DFT-LDA predicts that Zn₃GeO₄ (space group #160) has a unit-cell volume (hexagonal axes) of 285.5 Å³ and a number of atoms in the cell of 24.
DFT-LDA predicts that D022 trinickel aluminide has a unit-cell volume of 85.05 Å³ and a number of formula units Z of 2.